| Formula | Space group | System | Theory | Result |
|---|---|---|---|---|
| GaAl4As4Sb | Imm2, no. 44 | on the lattice of InAl4As4Sb | HSE06 hybrid DFT | theoretical direct gap Eg,dir 1.629 eV |
| A15 Nb3Pt | - | point defect Lu_Pt, 1 in 8 | r2SCAN meta-GGA | electronic density of states near the Fermi level (within about 0.4 eV) 0.971 states/eV per atom |